We ran r2SCAN meta-GGA on K2Zn3(SeO3)4 (C2/c) and found that its hole effective mass at 8 degrees from the crystallographic a direction is 4.6 m_0, its mh* along b is 13 m_0 and its hole effective mass at 8° from the normal to the ab plane is 16 m_0. We ran r2SCAN meta-GGA on GeSi2O6 (P32) and found that its total (electronic + ionic) dielectric constant is 5.0.